Simulation summary

Task: estimate the r²SCAN result for the (102) Cu3 In1 Te4 surface in P4̄m2.
Answer: E_surf 0.33 J/m^2

Q: What does r²SCAN give for the (213̄0) Ir1 Li2 Si3 surface in P6₃/mmc?
A: The E_surf is 1.14 J/m^2.

Q: What does r²SCAN give for the (001) marcasite-type cobalt diarsenide surface (terminated by half a plane of CoAs₂ over CoAs₂)?
A: The E_surf is 1.35 J/m^2.

Q: What does r²SCAN give for the (100) surface of Mg2Ge3O8 in C2/m (ending in Mg over 4 O)?
A: The E_surf is 0.94 J/m^2.

Q: What does r²SCAN give for the (211) surface of A15 Mo3Pt in Pm-3n?
A: The E_surf is 2.82 J/m^2.

Q: What does TPSS give for the (100) B2 N1 P1 surface in P4̄m2 (13.0 Å film) (remark: doubtful: it includes the strain energy of another functional's geometry)?
A: The E_surf is 1.04 J/m^2.

Task: estimate the r²SCAN result for the (031) As1 O1 Pr1 surface in Imm2.
Answer: E_surf 0.76 J/m^2

Task: estimate the r²SCAN result for the (101̄7) Al3 Si1 Y2 surface in R3̄m.
Answer: E_surf 1.24 J/m^2

Task: estimate the PET-MAD-S 1.6 (machine-learned potential) result for the (100) surface of BaAuIn2Si in I4mm (9.2 Å film).
Answer: E_surf 0.74 J/m^2

Q: What does r²SCAN give for the (110) Ca1 Ge1 N1 Ru2 surface in Cmcm?
A: The E_surf is 1.50 J/m^2.

Task: estimate the r2SCAN+rVV10 result for the (130) surface of CsCuMgTe3 in Cmcm (remark: perhaps lowered by a distortion).
Answer: E_surf 0.30 J/m^2

Q: What does r2SCAN+rVV10 give for the (100) Bi1 In1 Se2 surface in P4/mmm?
A: The E_surf is 0.28 J/m^2.

Q: What does r2SCAN+rVV10 give for the (110) Cd3 Hg1 Te4 surface in P4̄3m?
A: The E_surf is 0.34 J/m^2.

Q: What does r²SCAN give for the (10-3) surface of Bi6FeNb3O18 in P1 (remark: perhaps lowered by a distortion)?
A: The E_surf is 0.85 J/m^2.

Task: estimate the r2SCAN+rVV10 result for the (100) Pr1 Sb1 Te1 surface in P4/nmm (terminated by half a plane of Pr1 Sb1 Te1 over Pr1 Sb1 Te1).
Answer: E_surf 1.00 J/m^2

Task: estimate the HSE06 result for the (110) Cr1 Ru2 Zn1 surface in P4/mmm (4.1 Å film) (remark: doubtful: it includes the strain energy of another functional's geometry).
Answer: E_surf 2.47 J/m^2

Task: estimate the r²SCAN result for the (110) Cd31 S8 Se24 Sn1 surface in Cm.
Answer: E_surf 0.33 J/m^2

Task: estimate the r2SCAN+rVV10 result for the (110) zircon-type ZrSiO₄ surface.
Answer: E_surf 1.63 J/m^2

Q: What does r2SCAN+rVV10 give for the (111̄) Al2 Cu2 S1 Se3 surface in C2?
A: The E_surf is 0.65 J/m^2.

Task: estimate the r2SCAN+rVV10 result for the (10-10) surface of Rb6HgSe4 in P63mc (ending in 2 Rb over Se).
Answer: E_surf 0.40 J/m^2

Q: What does GGA-PBEsol give for the (111) Mo1 V1 surface in Pm3̄m?
A: The E_surf is 3.35 J/m^2.

Task: estimate the r2SCAN+D4 result for the (201̄) Cu1 I4 Sc1 surface in C2/m.
Answer: E_surf 0.16 J/m^2

Task: estimate the r2SCAN+rVV10 result for the (001) surface of ZrTa2C2 in Immm.
Answer: E_surf 3.07 J/m^2

Q: What does GGA-PBEsol give for the (112) P1 Ti3 surface in Cmcm?
A: The E_surf is 2.29 J/m^2.